DFT results

With r²SCAN, we obtain for monoclinic AgHfGeO5 (space group C2/c, #15) a mean spins with what they induce (Ag) of 1 μB. Calculations on MoCoNi2 (space group I-4m2) with r²SCAN yield a mean spins with what they induce (Co) of 0.85 μB. With r²SCAN, we obtain for triclinic Na4ReO5 (space group P-1, #2) a mean spins with what they induce (Re) of 1 μB. Calculations on monoclinic SrCaCrNbO6 (space group Pc, #7) with r2SCAN+U yield a mean spins with what they induce (Cr) of 3 μB. With r²SCAN, we obtain for orthorhombic Ca3Cu2O5 (space group Immm, #71) a mean spins with what they induce (Cu) of 0.58 μB. With r2SCAN+U, we obtain for triclinic FeV(P2O7)2 (space group P1, #1) a mean spins with what they induce (Fe) of 5 μB. Calculations on monoclinic YIrO4 (space group P21/c, #14) with r²SCAN yield a mean spins with what they induce (Ir) of 1.7 μB. Calculations on cubic Ba2BiRuO6 (space group Fm-3m, #225) with r²SCAN yield a mean spins with what they induce (Ru) of 3 μB. Calculations on Y2Co3Al (space group R-3m) with r²SCAN yield a mean spins with what they induce (Co) of 1.31 μB. With r2SCAN+U, we obtain for trigonal KEu2Cl6 (space group P-31m, #162) a mean spins with what they induce (Eu) of 6.48 μB. Calculations on tetragonal V4Mo3Mn (space group P4/mmm, #123) with r²SCAN yield a mean spins with what they induce (Mn) of 2.51 μB. With r²SCAN, we obtain for NaBa3Os2O9 (space group P63/mmc) a mean spins with what they induce (Os) of 1.49 μB. Calculations on orthorhombic ferric orthophosphate (space group Pbca, #61) with r2SCAN+U yield a mean spins with what they induce (Fe) of 5 μB. With r2SCAN+U, we obtain for orthorhombic SrMg2VF8 (space group Cmmm, #65) a mean spins with what they induce (V) of 3 μB. With r²SCAN, we obtain for Cr3RuN (space group Pm-3m) a mean spins with what they induce (Cr) of 2.42 μB. With r²SCAN, we obtain for cubic Cs2KAgF6 (space group Fm-3m, #225) a mean spins with what they induce (Ag) of 2 μB.